| crystal | space group | system | method | remark | result |
|---|---|---|---|---|---|
| intermetallic TbAgPb | #186 | - | r2SCAN with spin–orbit coupling | The undoped crystal's own electrons and holes change the coefficient by 10 μV/K or more up to 10²⁰ per cm³ at 300 K, up to 10²⁰ at 600 K and up to 10²¹ at 900 K, and the second set's often at heavier doping and lower temperature too. Those values, of which some even have their sign reversed, hang on the overlap, and on giving electrons and holes the same relaxation time. r2SCAN can close a real gap. In the DFT code and without spin-orbit coupling, HSE06 gives these bands no gap | thermoelectric power of the undoped crystal parallel to the a axis at 300 K -14 μV K⁻¹; thermoelectric power of the undoped crystal parallel to the a axis at 600 K -25 μV K⁻¹; thermoelectric power of the undoped crystal parallel to the a axis at 900 K -30 μV K⁻¹; undoped thermopower at 300 K with ∇T along c -26 μV K⁻¹; undoped thermopower at 600 K with ∇T along c -43 μV K⁻¹; undoped thermopower at 900 K with ∇T along c -48 μV K⁻¹ |
| intermetallic Ni2CuAl3 | #123 | - | r²SCAN | metallic, and in good metals electrons carry most of the heat | K/G 2.11; compressional wave velocity 6.66 km/s; transverse sound velocity 3.59 km/s; Debye velocity 4.01 km/s; θ_Debye 520 K; lower limit of lattice thermal conductivity 1.5 W/(m·K) |
| cubic K2GeF6 | - | - | HSE | - | calculated Eg 8.73 eV |
| Al2ZnO4 spinel | - | [110] axis strained by -2.25%, remaining dimensions unchanged | HSE | - | min. optical phonon freq. at Γ (imag. as negative) 196.6 cm^-1 |